DFT results

C10H11N3O3 (Cc); r²SCAN+rVV10; electron effective mass 2.50 m_e
Pb2SnO4 (I4/mmm), at 3 GPa; WC; electron effective mass 0.40 m_e
orthorhombic Ag₂GeS₃ (Cmc2₁), +2.4% biaxial strain in the (100) plane; GGA-PBEsol (remark: doubtful: the gap is so narrow that the bands may be inverted); electron effective mass 0.10 m_e
tetragonal LaTaN₂O (P4mm); r²SCAN; electron effective mass 0.22 m_e